Simulation summary

Crystal  Space group  Functional  Result
BeZn3Te4  P-43m  r2SCAN  cell volume (Z = 1) 216.1 Å³
WTeSe  C2/m  r²SCAN+rVV10  cell volume 287.2 Å³; number of atoms in the cell 12; volume per atom 23.93 Å³
Sb2Te3  I41md  PET-OMat-S (machine-learned potential)  cell volume 766.4 Å³; number of atoms in the cell 20
Hg2ThOF6  Fd-3m  r2SCAN  cell volume (Z = 8) 1189 Å³; volume per atom 14.86 Å³
InB3As4  Cm  MACE-MPA-0 (machine-learned potential)  cell volume 272.5 Å³; number of formula units Z 2; volume per atom 17.03 Å³
Sr2YSbO6  P21/c  r2SCAN  cell volume 281.2 Å³; number of atoms in the cell 20
Zr3Fe2Cu  P4/mmm  PBEsol  cell volume 94.78 Å³; number of atoms in the cell 6
LiScAuIn  F-43m  LDA  cell volume 272.0 Å³; number of formula units Z 4
strontium lead tantalum oxide SrPbTa2O7  C2  PBEsol  cell volume (Z = 2) 393.2 Å³; volume per atom 17.87 Å³
CoPtSi4  P4/mmm  PET-OMAD-S (machine-learned potential)  cell volume (6 atoms) 84.18 Å³
Al4SbP3  P21  MS1  cell volume 331.9 Å³; number of formula units Z 2
europium iron arsenide EuFe2As2  I4/mmm  r2SCAN  cell volume (10 atoms) 190.9 Å³
VCuCd2  P4/mmm  r2SCAN  cell volume (Z = 1) 68.93 Å³
thallium magnesium chloride Tl2MgCl4  I4/mmm  r²SCAN+rVV10  cell volume 379.7 Å³; number of atoms in the cell 14
indium gallium aluminum antimonide In2GaAlSb4  Amm2  HISS  cell volume 502.6 Å³; number of atoms in the cell 16; volume per atom 31.41 Å³
Mn2STe  R3m  PBE  cell volume (hexagonal axes) 317.5 Å³; number of formula units Z 3
In3GaSb2As2  P-4m2  r2SCAN  cell volume 484.1 Å³; number of formula units Z 2; volume per atom 30.25 Å³
intermetallic Ti7Ru  I4/mmm  PBEsol  cell volume (Z = 2) 252.8 Å³; volume per atom 15.80 Å³
Sc6IrO12  R-3  r2SCAN  cell volume (hexagonal axes) 644.7 Å³; number of atoms in the cell 57
intermetallic Nb2MoRu4Ir  P4/mmm  LDA  cell volume (Z = 1) 115.3 Å³
yttrium iridium copper germanide YIrCuGe2  I-4m2  r2SCAN  cell volume 172.8 Å³; number of atoms in the cell 10
lead tin titanium oxide Pb2SnTiO6  Amm2  PBE  cell volume (20 atoms) 276.2 Å³
intermetallic Rh3AgGa2  P2/m  SevenNet-l3i5 (machine-learned potential)  cell volume (Z = 1) 88.56 Å³; volume per atom 14.76 Å³
lithium copper titanium sulfide LiCu3TiS4  P-43m  LDA  cell volume 153.0 Å³; number of formula units Z 1; volume per atom 17.00 Å³